## FeYBa₂O₆ [#225]
r2SCAN+U and HSE06 results
highest longitudinal-optic (LO) polar mode frequency: 667 1/cm

## bismuth selenite [#14]
DFT (r2SCAN) results
highest longitudinal-optic (LO) polar mode frequency: 822 1/cm

## CaH2P4O12 [P21/c]
DFT (r2SCAN) results
highest longitudinal-optic (LO) polar mode frequency: 2891 1/cm

## MgZn7Se8 [F-43m]
DFT (r2SCAN) results
highest longitudinal-optic (LO) polar mode frequency: 320 1/cm

## t-CPPD (Ca₂P₂O₇·2H₂O)
DFT (r2SCAN) results
highest longitudinal-optic (LO) polar mode frequency: 3493 1/cm

## TiCrSbO₆ [#102]
r2SCAN+U and HSE06 results
highest longitudinal-optic (LO) polar mode frequency: 812 1/cm

## GaCd₂AgTe₄ [#121]
r2SCAN and r2SCAN+rVV10 results
highest longitudinal-optic (LO) polar mode frequency: 210 1/cm

## ordered Cd₀.₈Zn₀.₂Se [#160]
r2SCAN and r2SCAN+rVV10 results
highest longitudinal-optic (LO) polar mode frequency: 232 1/cm

## MnCa₂SbO₆ [#2]
r2SCAN+U and HSE06 results
highest longitudinal-optic (LO) polar mode frequency: 771 1/cm

## yttrium pyrogermanate [#12]
DFT (r2SCAN) results
highest longitudinal-optic (LO) polar mode frequency: 1006 1/cm

## MgCu₂SiTe₃S [#8]
r2SCAN and r2SCAN+rVV10 results
highest longitudinal-optic (LO) polar mode frequency: 452 1/cm

## MnTi2S6 [P-3m1]
r2SCAN+U+rVV10 and HSE06 results
highest longitudinal-optic (LO) polar mode frequency: 408 1/cm

## InSbTe₃ [#160]
r2SCAN and r2SCAN+rVV10 results
highest longitudinal-optic (LO) polar mode frequency: 170 1/cm

## Ga₂Se₂S [#9]
DFT (r2SCAN) results
highest longitudinal-optic (LO) polar mode frequency: 415 1/cm

## Sn₃Mg₂O₈ [#186]
DFT (r2SCAN) results
highest longitudinal-optic (LO) polar mode frequency: 683 1/cm

## InZnYTe₃ [#62]
r2SCAN and r2SCAN+rVV10 results
highest longitudinal-optic (LO) polar mode frequency: 207 1/cm